Computed values

PBEsol run on CrNaF₄ (P2/m, #10) finished: cell volume = 76.66 Å³, number of atoms in the cell = 6, volume per atom = 12.78 Å³
r²SCAN+D3(BJ) run on Po₃Bi₂ (R-3m, #166) finished: cell volume (hexagonal axes, Z = 3) = 550.5 Å³, volume per atom = 36.70 Å³
MACE-MPA-0 (machine-learned potential) run on InNdCa₂ (Fm-3m, #225) finished: cell volume = 499.5 Å³, number of formula units Z = 4
AM05 run on NbTiHf₂N₄ (Pmmm, #47) finished: cell volume (Z = 1) = 86.01 Å³
PBEsol run on SnZrGeSiO₈ (Pm, #6) finished: cell volume = 126.4 Å³, number of formula units Z = 1
r2SCAN run on W2CoPd4Cu (P4/mmm) finished: cell volume = 113.8 Å³, number of formula units Z = 1
r2SCAN run on CaNa₄H₆ (Cmcm, #63) finished: cell volume = 600.2 Å³, number of atoms in the cell = 44
r2SCAN run on V₂TaC₂ (R-3m, #166) finished: cell volume (hexagonal axes, 15 atoms) = 166.0 Å³
r²SCAN+D3(BJ) run on AlV₅ (Cmmm, #65) finished: cell volume (Z = 2) = 159.7 Å³, volume per atom = 13.31 Å³
r2SCAN run on NiCo₃ (I4/mmm, #139) finished: cell volume (8 atoms) = 85.52 Å³
r²SCAN+rVV10 run on C₇H₈ClNO₃S (Cc, #9) finished: cell volume (Z = 4) = 837.5 Å³, volume per atom = 9.970 Å³
PBE run on rhombohedral FeBiO₃ (R3c, #161) finished: cell volume (hexagonal axes, Z = 6) = 383.5 Å³
rev-vdW-DF2 run on Zr₄O₄TeS₃ (I4mm, #107) finished: cell volume = 398.6 Å³, number of atoms in the cell = 24
r2SCAN run on Sn₃Ni₂La₃ (Cmcm, #63) finished: cell volume = 805.1 Å³, number of formula units Z = 4
PBEsol run on InBi₃S₆ (Cmc2₁, #36) finished: cell volume = 995.2 Å³, number of formula units Z = 4
PBEsol run on Sc3C (Immm) (remark: doubtful: it relaxed to a cell whose proportions differ from the given one's by over 8%) finished: cell volume = 151.1 Å³, number of atoms in the cell = 8
PET-OMAD-S (machine-learned potential) run on SrLiAs (P63/mmc) finished: cell volume (6 atoms) = 138.4 Å³
r2SCAN run on Au₃Nb₃Ti₃MnZr₂ (Cmm2, #35) finished: cell volume (24 atoms) = 430.0 Å³
HISS run on Ru₄Zr₂HfGe₂Si₂ (Immm, #71) finished: cell volume = 343.4 Å³, number of formula units Z = 2
MS-B86bl run on CaCuOSe (P4/nmm) finished: cell volume = 164.1 Å³, number of formula units Z = 2, volume per atom = 20.52 Å³
r2SCAN run on RuMoNb₂ (Fm-3m, #225) finished: cell volume = 258.9 Å³, number of atoms in the cell = 16, volume per atom = 16.18 Å³
PBE+U run on FeMgNaF₆ (P-31c, #163) finished: cell volume = 218.0 Å³, number of atoms in the cell = 18, volume per atom = 12.11 Å³
r2SCAN run on Au₃AgC₄N₄S₄ (P1, #1) finished: cell volume (16 atoms) = 308.5 Å³
PBE run on trirutile WCr₂O₆ finished: cell volume (Z = 2) = 189.2 Å³
r²SCAN+rVV10 run on ZnNiTe (F-43m) finished: cell volume = 208.3 Å³, number of atoms in the cell = 12, volume per atom = 17.36 Å³
r²SCANh run on Mn₁₁ScGe₁₁O₃₆B (P1, #1) finished: cell volume = 696.0 Å³, number of atoms in the cell = 60, volume per atom = 11.60 Å³
r2SCAN run on Mo₂ZrSiC₄ (P3m1, #156) finished: cell volume = 103.2 Å³, number of formula units Z = 1
SevenNet-l3i5 (machine-learned potential) run on GaIn₂Au₃O₆ (C2/m, #12) finished: cell volume = 345.5 Å³, number of formula units Z = 2, volume per atom = 14.39 Å³
r2SCAN run on NiRbCsF₅ (Imm2, #44) finished: cell volume (Z = 2) = 321.0 Å³
r²SCAN+rVV10 run on perovskite ScGdO₃ finished: cell volume = 248.2 Å³, number of formula units Z = 4, volume per atom = 12.41 Å³
r²SCAN+rVV10 run on Sn₃O₅Te (P2₁/m, #11) finished: cell volume = 1132 Å³, number of atoms in the cell = 72
r2SCAN run on In₃TlBa₄Sb₄ (Cm, #8) finished: cell volume (24 atoms) = 917.4 Å³